Calculated properties

crystal  symmetry  functional  remark  magnetic moment [μB/formula unit]
Mn4FeNi3  Pmmm  vdW-DF2  another spin order may be lower  15.72
monoclinic W18O49  -  r2SCAN  -  0.00
Mn3Zn3SiAs2  Amm2  r2SCAN  -  3.74
MnCo7  Im-3m  r2SCAN  -  16.99
Cs2MnCo2O4  Cc  r2SCAN  -  0.00
Co2Au10In3Sn  Cm  r2SCAN  another spin order may be lower  3.90
Y4Th2Zr3O14Cl2F2  P-3m1  r2SCAN+rVV10  -  0.00
Ta52SiSe26  P4  r2SCAN+D4  -  0.00
FeAl2Rh3O9  P63/mmc  r2SCAN+U  the magnetic order is undecided  0.00
MgGaAlSnN4  P-421c  r2SCAN  -  0.00
VNbS2Se2  P3m1  vdW-DF-cx  another spin order may be lower  0.85
CaZn2N2  Ibca  r2SCAN  -  0.00